Calculated properties

Formula  Theory  Shortest film–substrate distance [Å]  Interface dipole barrier [eV]
Au(111) (Fm-3m) deposited on TeO3(01-12) (R-3c), coincidence cell 4  r²SCAN+rVV10  2.13  -3.85
Pmmn CuTe(001) on R-3m KLaTe2(0001)  r²SCAN+rVV10  3.51  1.98